Calculated properties

tetragonal IrRu (#141) / DFT-PBEsol / conventional cell volume (Z = 4) 109.4 Å³
tetragonal ScCoC2 (#129) / r2SCAN+rVV10 / conventional cell volume 79.43 Å³ / number of atoms in the cell 8
B2 CoAl (Pm-3m) / AM05 / conventional cell volume 22.46 Å³ / number of formula units Z 1
rhombohedral AgCoF3 (#167) / r2SCAN+U / conventional cell volume (hexagonal axes) 375.9 Å³ / number of atoms in the cell 30
monoclinic nitrosyl iodide (NOI) (#12) / r2SCAN+D4 / conventional cell volume (12 atoms) 286.6 Å³
tetragonal Y4Zr (#87) / r2SCAN+D3(BJ)+SOC / conventional cell volume 299.0 Å³ / number of formula units Z 2
cubic Cs2KMnF6 (#225) / DFT (r2SCAN) / conventional cell volume 737.6 Å³ / number of atoms in the cell 40
rhombohedral CaCo2HfO6 (#155) / DFT-PBEsol / conventional cell volume (hexagonal axes) 286.4 Å³ / number of formula units Z 3
trigonal TaTi2Se4Te2 (#156) / rev-vdW-DF2 / conventional cell volume (9 atoms) 217.4 Å³
trigonal LuHfSbO6 (#150) / r2SCANh / conventional cell volume (27 atoms) 340.7 Å³
Y3Ni2Si2 (Immm) / r2SCAN+rVV10 / conventional cell volume 279.1 Å³ / number of formula units Z 2
monoclinic Cs3InGa2S6 (#15) / r2SCAN+rVV10 / conventional cell volume (48 atoms) 1502 Å³
monoclinic Sc6TeS4 (#12) / PET-OMat-S (machine-learned potential) / conventional cell volume (22 atoms) 442.8 Å³
tetragonal Cu3BiS4 (#121) / DFT-PBEsol / conventional cell volume (16 atoms) 314.5 Å³
tetragonal CePd2Al2 (#129) / DFT (r2SCAN) / conventional cell volume (Z = 2) 192.7 Å³ / volume per atom 19.27 Å³
monoclinic Ta3TiGe2Si6 (#5) / DFT (r2SCAN) / conventional cell volume 354.2 Å³ / number of formula units Z 2 / volume per atom 14.76 Å³
tetragonal CdMgZn2S4 (#111) / PET-MAD-S 1.6 (machine-learned potential) / conventional cell volume 173.4 Å³ / number of formula units Z 1 / volume per atom 21.68 Å³
rhombohedral Sr4SnTe5 (#166) / DFT (r2SCAN) / conventional cell volume (hexagonal axes) 1104 Å³ / number of formula units Z 3
hexagonal SrZnSi (#194) / rev-vdW-DF2 / conventional cell volume (Z = 2) 142.9 Å³
O'3-sodium nickel oxide / hybrid DFT (HSE06) / conventional cell volume 78.32 Å³ / number of formula units Z 2
cubic Hf16Ni31InAl16 (#217) / DFT (r2SCAN) / conventional cell volume 1788 Å³ / number of formula units Z 2
orthorhombic ZnSiTe3 (#21) / vdW-DF3-opt2 / conventional cell volume (20 atoms) 615.8 Å³
AuC4N3 (Ima2) / PET-OMat-S+D3(BJ) (machine-learned potential) / conventional cell volume 496.5 Å³ / number of atoms in the cell 32
tetragonal Ru5Sn2Si (#139) / PET-OMat-S (machine-learned potential) (remark: doubtful: it relaxed to a cell whose proportions differ from the given one's by over 8%) / conventional cell volume 243.7 Å³ / number of atoms in the cell 16